Simulation summary

Q: What does rev-vdW-DF2 give for Li2Pd (R-3m)?
A: The cell volume V (hexagonal axes) is 138.2 Å³ and the number of atoms in the cell is 9.

Task: estimate the vdW-DF-cx result for orthorhombic Ni2ZnCa2 (Immm).
Answer: cell volume V 185.7 Å³ and number of formula units Z 2